{"compound": "Cl6CsHg2Li", "space_group": "#148", "method": "r2SCAN+rVV10 shifted to the HSE06 gap", "E_onset (direct absorption, α = 1/μm) [eV]": 4.36, "calculated absorption onset relative to the band gap [eV]": 0.45, "E_onset (direct absorption, α = 10/μm) [eV]": 4.79, "direct absorption coefficient at 589 nm [per μm]": 0.00, "ideal solar cell efficiency η (thickness L = 0.5 μm, direct absorption) [%]": 0.0}